Within PBE+U, Li4VReO6 (space group C2/c, No. 15) (remark: another spin order may be lower) is found to have a magnetic moment of 4.00 μB/formula unit.

Within DFT (r2SCAN), SRO (space group P63mc, No. 186) is found to have a magnetic moment per formula unit of 0.00 μB.

Within DFT (PBE), Fe2RuSi2 (space group C2/m, No. 12) is found to have a net magnetic moment per f.u. of 2.03 μ_B.

HfZrV2S4Se4 (space group C2/m, No. 12) was studied in r2SCAN+rVV10 (remark: another spin order may be lower), where its net magnetic moment equals 2.16 μB per formula unit.

Within DFT (PBE), K3YV2O8 (space group P-3m1, No. 164) is found to have a magnetic moment of 0.00 μB per formula unit.

rubidium peroxide (space group Immm, No. 71) was studied in r2SCAN+rVV10, where its magnetic moment equals 0.00 μB per formula unit.

Within optPBE-vdW, CaRhCoP2 (space group I-4m2, No. 119) (remark: other calculations of this phase find no net moment) is found to have a total spin moment of 0.56 μB/formula unit.

Within DFT (r2SCAN), RbCuO (space group I4/mmm) is found to have a total spin moment of 0.00 μB/formula unit.

Mn2ZrGe2 (space group I4/mmm, No. 139) was studied in DFT (r2SCAN), where its total spin moment equals 4.90 μB/formula unit.

LaTi2Al20 (space group Fd-3m, No. 227) was studied in BEEF-vdW, where its net magnetic moment per f.u. equals 0.00 μ_B.

Within DFT (r2SCAN), Ti6WFe5 (space group Immm) is found to have a magnetic moment per formula unit of 3.11 μB.

Ge5Si (space group Imm2, No. 44) was studied in hybrid DFT (HSE06), where its total spin moment equals 0.00 μB per formula unit.

Rb2PaU2S6 (space group C2/m, No. 12) was studied in r2SCAN+rVV10, where its magnetic moment equals 7.00 μB/formula unit.

SrCa3Au (space group Cm, No. 8) was studied in DFT (r2SCAN), where its net magnetic moment equals 0.2 μB/formula unit.

UPd2Ga2 (space group I4/mmm, No. 139) was studied in PBEsol+SOC, where its magnetic moment equals 0.00 μB per formula unit.

Within DFT (r2SCAN), CaCo2B2 (space group Cccm, No. 66) is found to have a magnetic moment per formula unit of 0.00 μB.

NdMo2SiN (space group Cmcm) was studied in DFT (PBE) (remark: 4f moments left out), where its total spin moment equals 0.00 μB/formula unit.

Within DFT (r2SCAN), Cr2Ir5Au (space group I4/mmm, No. 139) (remark: another spin order may be lower) is found to have a magnetic moment per formula unit of 3.86 μB.

Lu8Os3O12F24 (space group P-4m2, No. 115) was studied in DFT (r2SCAN), where its total magnetic moment per formula unit equals 0.00 μB.

ScMn2Al10 (space group Cmcm) was studied in DFT (r2SCAN), where its net moment per formula unit equals 0.00 μB.

ZrSnSe3 (space group R-3, No. 148) was studied in r2SCAN+rVV10, where its magnetic moment equals 0.00 μB/formula unit.

Within DFT (r2SCAN), AcGaO3 (space group Imma, No. 74) is found to have a net magnetic moment per f.u. of 0.00 μ_B.

LiTa3N4 (space group Pnnm, No. 58) was studied in DFT (r2SCAN), where its total magnetic moment per formula unit equals 0.00 μB.

Within DFT (LDA), Nb3Se4 (space group P63/m) is found to have a magnetic moment per formula unit of 0.00 μB.

RhPd (space group R-3m, No. 166) was studied in DFT (r2SCAN), where its total magnetic moment equals 0.00 μB/formula unit.

Within DFT (r2SCAN), K2TaTe3O12 (space group R-3m) is found to have a magnetic moment per formula unit of 0.00 μB.

Within DFT (PBEsol), CoPt5Ni6 (space group Immm, No. 71) is found to have a magnetic moment of 7.37 μB/formula unit.

Within r2SCAN+rVV10, Sc5Si6 (space group Cmmm, No. 65) is found to have a total magnetic moment of 0.00 μB/formula unit.

Within r2SCAN+rVV10, cubic cadmium peroxide (space group Pa-3, No. 205) is found to have a magnetic moment of 0.00 μB per formula unit.

Sr2CuCrO3S (space group P4/nmm, No. 129) was studied in DFT (PBEsol) (remark: other calculations of this phase find no net moment), where its M_tot equals 3.00 μB per formula unit.

TiSnVO6 (space group P42nm) was studied in r2SCAN+U, where its net magnetic moment per f.u. equals 0.00 μ_B.

ErMnNi4 (space group F-43m, No. 216) was studied in hybrid DFT (HSE06), where its total magnetic moment equals 9.05 μB/formula unit.